First-principles data

Compound, Symmetry, Case, Method, Remark, Conduction-band effective mass [m₀], expt.
rhombohedral potassium niobium oxide, "R3m, rhombohedral", (0001) in-plane biaxial strain of -0.75%, LAK, -, 1.05, -
ScAlN2, "P-4m2, tetragonal", (100) in-plane biaxial strain of +1.5%, DFT-PBEsol, -, 0.61, -
MgZnSe2, "R-3m, rhombohedral", -, GLLB-SC, -, 0.25, -
KYTe2, "R-3m, rhombohedral", -, DFT (LDA), -, 0.40, -
GaAl2Sb2As, "I-4m2, tetragonal", -, BLYP+D3, -, 0.03, -
TiSiC2, "P-4m2, tetragonal", (110) in-plane biaxial strain of +1%, rSCAN, -, 0.52, -
marcasite-type osmium diantimonide, -, "uniaxially strained by +2% along [100], zero transverse strain", GLLB-SC, -, 0.62, -
WMoO6, "Pmn21, orthorhombic", "ultrathin sheet, 1 ML", DFT-r2SCAN, -, 0.52, -
Ga2AlPSb2, "I-4m2, tetragonal", lattice parameters set to Ga2AlPAs2 values, DFT-PBEsol, doubtful, 0.29, -
Ge3SnSi2N8, "R-3m, rhombohedral", -, DFT-PBE, -, 0.33, -
zinc-blende SiGe, -, under an applied pressure of 1 GPa, GFN1-xTB (tight binding), -, 0.30, -
WTeO6, P21/c, -, DFT-r2SCAN, -, 0.51, -
Ruddlesden-Popper cesium tetrachlorocadmate, -, -, vdW-DF2, -, 0.50, -
matlockite-type CaFCl, -, -, DFT-PBEsol, -, 0.63, -
B1 calcium sulphide, -, -1% strain applied along the [001] axis, WC, doubtful, 0.40, -
Li2ZrTeO6, "R3, rhombohedral", -, DFT-r2SCAN, -, 0.78, -
Li4Zn4PN3, "P-43m, cubic", -, LAK, -, 0.13, -
Sc3CuS3Te2, "P-62m, hexagonal", -, DFT-PBE, -, 1.39, -
half-Heusler titanium nickel tin, "F-43m, cubic", -, DFT-PBEsol, -, 0.75, "electron mass 1.9 m_e (half-Heusler, polycrystal, 1.3e+19 carriers per cm³, 298 K, density-of-states, derived from Seebeck coefficient and carrier density, minor Ti6Sn5 and Sn phases, Seebeck and Hall)"
GeSi3O8, "C2, monoclinic", -, PBE+D3(BJ), -, 0.61, -
InAl2PAs2, "I-4m2, tetragonal", (001) in-plane biaxial strain of +0.75%, DFT-PBEsol, -, 0.10, -
rock-salt BaS, Fm-3m, -, DFT-PBEsol, -, 0.42, -
cubic boron arsenide, "F-43m, cubic", (001) in-plane biaxial strain of +2%, DFT-PBEsol, -, 0.30, -
rock-salt SrO, Fm-3m, -, PBEsol+D3, -, 0.48, "electron mass 0.77 m_e (polaron, Hall mobility)"
LiLa4AuO8, Cmmm, +3% uniaxial strain along [001], DFT-PBEsol, -, 1.21, -
InAlSe3, "Cmc21, orthorhombic", -, DFT-r2SCAN, -, 0.24, -
NaCl-type strontium telluride, -, under an applied pressure of 0.5 GPa, DFT-PBEsol, -, 0.33, -
K2Te, Fm-3m, +2% uniaxial strain along [001], DFT-PBEsol, -, 0.29, -
Ca3NSb, Pm-3m, "+1.6% uniaxial strain along [001], other dimensions held", DFT (LDA), doubtful: the gap is so narrow that the bands may be inverted, 0.11, -
MgCdTi2O6, R3, -, DFT-r2SCAN, -, 3.62, -
GaAl2PAs2, "Cm, monoclinic", -, DFT-r2SCAN, doubtful, 0.33, -
KLiNb2O6, R3, -, WC, doubtful, 2.46, -